CsKH2I4 (space group I422) by r2SCANh → conventional cell volume 628.8 Å³, number of formula units Z 2, volume per atom 39.30 Å³